Compound & Theory & Remark & Calculated energy gap of the slab [eV] \\
\hline
amorphous SiO$_2$/largely crystalline HfO$_2$ with a layer of Ac oxide & r2SCAN with HSE06's opening & a learned potential made the glass & 4.706 \\